r2SCAN+rVV10 predicts that orthorhombic LiSc₂Te₃ in Immm, orthorhombic has a dNN(Sc–Te) of 2.92 Å and a dNN(Li–Te) of 2.93 Å.

r2SCAN predicts that cubic ZnGa₇ in Fm3̄m, cubic has a NN Ga–Ga separation of 2.91 Å and a dNN(Zn–Ga) of 2.91 Å.

r2SCAN+rVV10 predicts that Rb3Br2Cl in P-3m1 has a dNN(Rb–Cl) of 3.30 Å and a dNN(Rb–Br) of 3.41 Å.

r2SCAN+rVV10 predicts that orthorhombic K₃WOS₃Cl in Pca2₁, orthorhombic has a dNN(W–O) of 1.75 Å, a dNN(W–S) of 2.21 Å, a dNN(K–O) of 2.69 Å and a dNN(K–Cl) of 3.07 Å.

r2SCAN gives orthorhombic Ag₂AuZn₃ in Fmmm, orthorhombic a NN Zn–Zn separation of 2.53 Å, a dNN(Au–Zn) of 2.56 Å and a NN Ag–Ag separation of 2.73 Å.

r2SCAN gives Ba3Si6O12N2 in P-3 a dNN(Si–O) of 1.59 Å, a dNN(Si–N) of 1.73 Å and a dNN(Ba–O) of 2.75 Å.

r2SCAN predicts that hexagonal LaCuP in P6̄m2, hexagonal has a dNN(Cu–P) of 2.33 Å and a dNN(La–P) of 3.16 Å.

r2SCAN+U gives orthorhombic CaMnSiO₄ in Pnma, orthorhombic a dNN(Si–O) of 1.62 Å, a dNN(Mn–O) of 2.17 Å and a dNN(Ca–O) of 2.30 Å.

r2SCAN gives ZrNiRhAu in Pmmm a dNN(Ni–Au) of 2.71 Å and a dNN(Zr–Rh) of 2.71 Å.

r2SCAN+rVV10 predicts that Ba2SnS4 in P21/c has a dNN(Sn–S) of 2.37 Å and a dNN(Ba–S) of 3.07 Å.

r2SCAN+rVV10 gives tetragonal HgFe₂S₂ in I4/mmm, tetragonal a dNN(Fe–S) of 2.29 Å and a dNN(Hg–S) of 3.64 Å.

r2SCAN gives orthorhombic CaIrZn₃ in Cmcm, orthorhombic a NN Zn–Zn separation of 2.49 Å, a dNN(Ir–Zn) of 2.55 Å and a dNN(Ca–Zn) of 2.94 Å.

r2SCAN predicts that Ba2Zr2O5 in Imma has a dNN(Zr–O) of 2.07 Å and a dNN(Ba–O) of 2.94 Å.

r2SCAN+rVV10 predicts that orthorhombic La₂AgInSe₅ in Cmc2₁, orthorhombic has a dNN(Ag–Se) of 2.59 Å, a dNN(In–Se) of 2.60 Å and a dNN(La–Se) of 3.06 Å.

r2SCAN gives ZrCo2Zn20 in Fd-3m a dNN(Co–Zn) of 2.43 Å, a NN Zn–Zn separation of 2.54 Å and a dNN(Zr–Zn) of 2.97 Å.

r2SCAN gives CsBa2Ta3O10 in P4/mmm a dNN(Ta–O) of 1.76 Å, a dNN(Ba–O) of 2.76 Å and a dNN(Cs–O) of 3.22 Å.

r2SCAN gives hexagonal Hf₃Pt₂AuZn₃ in P6̄2m, hexagonal a dNN(Au–Zn) of 2.61 Å, a dNN(Pt–Zn) of 2.66 Å and a dNN(Hf–Pt) of 2.79 Å.

r2SCAN+U predicts that orthorhombic Ac₃FeO₆ in Cmc2₁, orthorhombic has a dNN(Fe–O) of 1.90 Å and a dNN(Ac–O) of 2.43 Å.

r2SCAN+rVV10 predicts that orthorhombic Sr₃InAs₃ in Cmce, orthorhombic has a dNN(In–As) of 2.63 Å and a dNN(Sr–As) of 3.11 Å.

r2SCAN predicts that Na5PuO4 in C2/m has a dNN(Pu–O) of 2.16 Å and a dNN(Na–O) of 2.30 Å.

r2SCAN gives Ca7MnN6 in Pbcn a dNN(Mn–N) of 1.84 Å and a dNN(Ca–N) of 2.32 Å.

r2SCAN gives MoN2 in P63/mmc a NN N–N separation of 1.38 Å and a dNN(Mo–N) of 2.09 Å.

r2SCAN+rVV10 gives C14H8Br2O2 in P21212 a dNN(C–H) of 1.08 Å, a dNN(C–O) of 1.22 Å, a NN C–C separation of 1.38 Å and a dNN(C–Br) of 1.90 Å.

r2SCAN gives orthorhombic Ti₃Ni₂ in Pmmm, orthorhombic a dNN(Ti–Ni) of 2.50 Å and a NN Ti–Ti separation of 2.79 Å.